Simulation summary

At the HSE06 level, Cu2AlBTe4 (I-4) shows a unit cell volume (16 atoms) of 393.8 Å³.
According to SevenNet-l3i5 (machine-learned potential), AlBAs2 (R3m, No. 160) has a volume of the unit cell (hexagonal axes, Z = 3) of 226.8 Å³.
According to r²SCAN, ScFe10Si2 (C2/m, No. 12) has a unit-cell volume (Z = 2) of 323.2 Å³.
At the PBE level, InGaO3 (R3c) shows a unit cell volume (hexagonal axes, Z = 6) of 349.1 Å³ and a volume per atom of 11.64 Å³.
At the rMS-RPBEl level, TaMn2Ga (P4/mmm) shows a unit-cell volume of 53.34 Å³ and a number of atoms in the cell of 4.
According to r²SCAN, CaCl (P4/nmm, No. 129) has a conventional cell volume (4 atoms) of 134.9 Å³.
At the PBEsol level, PtGe2 (Pnnm) shows a unit cell volume of 104.6 Å³ and a number of atoms in the cell of 6.
According to RPBE, SnC (P63mc, No. 186) has a cell volume of 134.8 Å³ and a number of atoms in the cell of 8.
At the r2SCAN+rVV10 level, Bi2InPSe3 (P3m1) shows a unit cell volume of 196.4 Å³ and a number of formula units Z of 1.
According to LDA, InGa5Sb3As3 (Pmm2, No. 25) has a unit-cell volume of 308.8 Å³, a number of atoms in the cell of 12 and a volume per atom of 25.74 Å³.
According to MACE-MPA-0 (machine-learned potential), Th2PtAu3 (P-6m2) has a unit cell volume (6 atoms) of 136.4 Å³ and a volume per atom of 22.73 Å³.
According to r2SCAN+rVV10, Cu2ZnAs2 (P21/c) has a volume of the unit cell of 342.6 Å³, a number of atoms in the cell of 20 and a volume per atom of 17.13 Å³.
According to PET-OMat-S (machine-learned potential), KMnAs (P4/nmm, No. 129) has a unit-cell volume of 143.7 Å³ and a number of formula units Z of 2.
According to PBE+D3(BJ), ZrTe2 (P-3m1, No. 164) has a unit-cell volume (Z = 1) of 85.00 Å³ and a volume per atom of 28.33 Å³.
At the PBEsol level, PtAs (P63/mmc, No. 194) shows a unit cell volume (4 atoms) of 70.25 Å³.
At the PBE+D3(BJ) level, Be3CS (P3m1, No. 156) shows a unit cell volume of 50.73 Å³ and a number of atoms in the cell of 5.
At the r²SCAN level, Fe7Co9 (Pm-3m, No. 221) shows a conventional cell volume of 181.8 Å³ and a number of atoms in the cell of 16.
According to PBEsol, SrWF6 (C2/m) has a volume of the conventional unit cell of 229.1 Å³ and a number of formula units Z of 2.
According to LDA, GeSb2Te4 (R3m) has a volume of the unit cell (hexagonal axes) of 636.6 Å³, a number of atoms in the cell of 21 and a volume per atom of 30.32 Å³.
According to r²SCAN, La8Ag2Al (C2/m, No. 12) has a unit-cell volume of 706.6 Å³, a number of atoms in the cell of 22 and a volume per atom of 32.12 Å³.
At the PBEsol level, Pb2BO3Br (P321, No. 150) shows a cell volume V (7 atoms) of 142.0 Å³.
At the PBE+U level, Eu3SrTa4O14 (Immm, No. 71) shows a volume of the conventional unit cell (Z = 2) of 620.8 Å³ and a volume per atom of 14.11 Å³.
According to LDA, Zr2Se (P63/mmc, No. 194) has a conventional cell volume of 124.6 Å³ and a number of formula units Z of 2.
At the r2SCAN+U level, Li3Cr2(CO3)2(PO4)2 (P1) shows a unit-cell volume (23 atoms) of 254.6 Å³ and a volume per atom of 11.07 Å³.